Computed values

At the r²SCAN level, Li3Au4Al (#139) shows a distance to the convex hull of 3 meV per atom, an atomisation energy per atom of 3.30 eV/atom, a N(EF) of 0.24 per eV per atom, an unrenormalised electronic heat capacity coefficient of 4.48 mJ/(mol K²), a density of 11.63 g/cm³ and an E_form (SOC) of -0.553 eV/atom. At the r²SCAN level, Pd2Zn3 (#166) shows a distance to the convex hull of 41 meV per atom, an atomisation energy per atom of 2.99 eV/atom, a N(EF) of 0.18 per eV per atom, an unrenormalised electronic heat capacity coefficient of 2.15 mJ/(mol K²) and a density of 9.67 g/cm³. According to r²SCAN, LaCr2C2 (Fddd) has a distance to the convex hull of 94 meV per atom, an atomisation energy per atom of 5.34 eV/atom, a N(EF) of 0.41 per eV per atom, an unrenormalised electronic heat capacity coefficient of 4.85 mJ/(mol K²) and a density of 6.68 g/cm³. According to r²SCAN, Ca2Ni3B6 (#65) has a distance to the convex hull of 81 meV per atom, an atomisation energy per atom of 5.38 eV/atom, a N(EF) of 0.26 per eV per atom, an unrenormalised electronic heat capacity coefficient of 6.8 mJ/(mol K²) and a density of 4.63 g/cm³.